First-principles data

At the r2SCAN+rVV10 with HSE06 band edges level, Pt(100) (Fm-3m)/Hf<sub>2</sub>N<sub>2</sub>S(01-11) (P-3m1), lattice match 3 (remark: this method failed a lab check: a barrier's change between two metals on one substrate) shows an E<sub>c</sub> − E<sub>F</sub> at the interface of 0.761 eV and an E<sub>F</sub> − E<sub>v</sub> at the interface of 0.989 eV.
At the r2SCAN level, Si3PH6 [I213] shows a r2SCAN electronic dielectric constant of 1.70.
According to r2SCAN, Cr<sub>4</sub>GeS<sub>8</sub> [F-43m, No. 216] (temp. 300 K) has a frequency below which phonons contribute 50% of κ<sub>L</sub> in 100 nm grains of 77 cm^-1 and a frequency below which phonons contribute 90% of κ<sub>L</sub> in 100 nm grains of 160 cm^-1.
According to r2SCAN, BeZnGe<sub>2</sub>As<sub>4</sub> [I-4, No. 82] (temp. 600 K) has a cubic-to-harmonic force ratio in percent at classical thermal displacements of 22, a percentage share of four-phonon interactions in the scattering of heat-conducting phonons of 14 and a tunnelling contribution as a percentage of thermal conductivity of 1.
According to Boltzmann equation in PET-MAD, on a structure that the potential relaxed and DFT didn't, Cu<sub>2</sub>SeO<sub>4</sub> [P2<sub>1</sub>3, No. 198] (temperature: 300) has a proportion of lattice thermal conductivity due to interband phonon tunnelling at room temperature (Boltzmann transport, machine-learned interatomic potential) of 50.00 %, a relative weight of the four-phonon channel in the scattering of phonons that carry heat, from MLIP-based Boltzmann transport at room temperature of 20.0 %, a thermal-conductivity-weighted median phonon mean free path at room temperature from the BTE with a machine-learning interatomic potential of 10.5 nm, an a-axis lattice thermal conductivity at room temperature (BTE, machine-learned potential) of 0.86 W/(m·K), a lattice contribution to the thermal conductivity along b at room temperature (Boltzmann transport, ML interatomic potential) of 0.86 W/(m·K) and a MLIP-based BTE lattice thermal conductivity along c at room temperature of 0.86 W/(m·K).
According to r2SCAN, Zr<sub>4</sub>SiAs [P4/mcc, No. 124] has an average Bader volume of Zr of 18.5 Å³, an average Bader volume of Si of 21.7 Å³ and an average Bader volume of As of 21.9 Å³.
According to LDA, MnCoS<sub>2</sub> [P-4m2, No. 115] has a frequency of the lowest Γ-point optical mode (negative values denote imaginary frequencies) of 255.4 cm^-1.
According to PBEsol, ZrNiZnAl [P-3m1, No. 164] (remark: without LO-TO splitting) has a highest optical phonon frequency at Γ of 324 cm^-1.